Computed values

[r²SCAN] MoRh₂Pt (Ama2): elastic constant (C44) = 132 GPa, elastic constant (C55) = 92.1 GPa, elastic constant (C66) = 96.9 GPa
[r²SCAN] Ca₂Cu₃AgP₄ (P-4m2): unscreened plasma energy of free electrons = 4.18 eV, least unscreened plasma energy over polarisations = 2.31 eV, lowest plasmon = 16.21 eV, sunlight absorbed by an opaque piece = 50 %, daylight through a 10 nm film = 45 %, width of hyperbolic range = 0.44 eV
[HSE] RuNi₅ (Amm2), +2.4% biaxial strain parallel to (010) (remark: doubtful: the cells may be in different spin or electronic states, so their differences needn't come from the stated change): density of states within about 0.2 eV of the Fermi level = 0.401 states/eV per atom, spin polarisation near the Fermi level = -36.33 %, largest spin moment on one atom = 1.236 μB
[r²SCAN] MgNi₄In₈ (I4/mmm) (remark: metallic, and in good metals electrons carry most of the heat): bulk over shear modulus = 3.04, longitudinal sound speed = 3.99 km/s, transverse sound speed = 1.91 km/s, mean sound speed = 2.15 km/s, Debye temperature = 242 K, minimum lattice thermal conductivity = 0.62 W/(m K)
[r²SCAN] CaAgVO₄ (Pnma): energy above hull = 0.0 meV/atom, cohesive energy = 5.41 eV/atom, density = 4.50 g/cm³
[r2SCAN+rVV10] GeMoSe₅ (P-1): volume = 25.9 Å³/atom
[r2SCAN+rVV10] C₁₉H₁₀AuClF₄NPS (P-1): field gradient Vzz (N) = -8.54 ×10²¹ V/m², quadrupole coupling size (N) = 4.22 MHz, highest NQR line (N) = 3.24 MHz, field gradient Vzz (P) = -6.42 ×10²¹ V/m², field gradient's asymmetry (P) = 0.68
[r²SCAN] BaYPd₂In₄ (Amm2): volume = 24.1 Å³/atom
[PBEsol+DMFT] ordered Ta₀.₅Nb₀.₅VN₂ (Pmm2): largest lasting moment of a d shell in the paramagnet = 0.051 μB, largest instantaneous moment of a d shell = 1.669 μB, mass enhancement of the quasiparticles = 1.205
[r2SCAN+rVV10] K₃Ba₂UTe₆ (C2/m): largest spin moment within a sphere = 1.70 μB
[HSE] Li3DyBi2S6 (C2/m) (remark: 4f levels left out): computed band gap = 2.61 eV
[r2SCAN+rVV10] AsI₃ (R-3): hydrostatic bulk modulus = 8.6 GPa
[r²SCAN] Cs₂TlCuVTe₄ (C2) (remark: the magnetic order is undecided): largest atomic moment = 1.47 μB, magnetisation = 0.03 T, size of the spin polarisation at Fermi level = 100 %, lead of parallel spins over the best other order = 6 meV per magnetic atom
[r2SCAN+U+rVV10] Fe2SbBr8 (C2/m): mean Bader charge (Fe) = 1.25 e, mean Bader charge (Sb) = 1.48 e, mean Bader charge (Br) = -0.50 e
[r²SCAN] CuInTiS₃ (Cmcm): mean Bader charge (Cu) = 0.49 e, mean Bader charge (In) = 0.81 e, mean Bader charge (Ti) = 1.82 e, mean Bader charge (S) = -1.04 e
[r²SCAN] Ba₅TaN₅ (Pbcm): field gradient Vzz (Ta) = -14.0 ×10²¹ V/m², field gradient's asymmetry (Ta) = 0.71, quadrupole coupling size (Ta) = 1074 MHz, highest NQR line (Ta) = 218 MHz
[r2SCAN + spin-orbit coupling] Sr₄(CN₂)N₂ (Pnma), holes (remark: The undoped crystal's own electrons and holes change the coefficient by 10 μV/K or more up to 10¹⁸ per cm³ at 900 K, and the second set's often at heavier doping and lower temperature too. Those values hang on the gap, and on giving electrons and holes the same relaxation time. r2SCAN usually makes a gap too narrow; The holes are so heavy that they may hop rather than move in bands, which the calculation assumes): Seebeck coefficient at 300 K (doping 1e+18 per cm³) = 708 μV/K, Seebeck coefficient at 300 K (doping 1e+19 per cm³) = 510 μV/K, Seebeck coefficient at 300 K (doping 1e+20 per cm³) = 311 μV/K, Seebeck coefficient at 300 K (doping 1e+21 per cm³) = 108 μV/K
[r²SCAN] AgZn₄Al (F-43m): interband ε2 (0.5 eV) = 90, interband ε2 (0.75 eV) = 94, interband ε2 (1 eV) = 129, interband ε2 (1.25 eV) = 52, interband ε2 (1.5 eV) = 43, interband ε2 (2 eV) = 36
[GGA-PBEsol] V₄As₂CN (P-3m1): phonon-limited resistivity at 300 K = 39.3 μΩ cm
[r²SCAN] CaPdGa₂Ge (I4mm): elastic constant (C11) = 119 GPa, elastic constant (C12) = 38.1 GPa, elastic constant (C13) = 72.4 GPa, elastic constant (C33) = 145 GPa, elastic constant (C44) = 33.8 GPa, elastic constant (C66) = 38.7 GPa
[r²SCAN] CuInSn6 (R-3) (remark: doubtful: it relaxed to a cell whose proportions differ from the given one's by over 8%): density of states within about 0.2 eV of the Fermi level = 0.458 states/eV per atom
[r²SCAN] ZnCr₂O₇ (P2₁) (remark: signs depend on the cell's orientation): piezoelectric stress coefficient (e34) = -0.09 C/m², piezoelectric stress coefficient (e36) = 0.04 C/m²
[PBEsol+DMFT] Zr₄NiGe (I422), (100) face, film thickness 6.5 Å: largest lasting moment of a d shell in the paramagnet = 0.052 μB, largest instantaneous moment of a d shell = 1.036 μB, mass enhancement of the quasiparticles = 1.031
[r²SCAN] Ti4Zn5Ga2 (P2/m): nearest neighbours (Ga–Ga) = 2.49 Å, nearest neighbours (Zn–Ga) = 2.54 Å, nearest neighbours (Zn–Zn) = 2.56 Å, nearest neighbours (Ti–Ga) = 2.73 Å, nearest neighbours (Ti–Zn) = 2.79 Å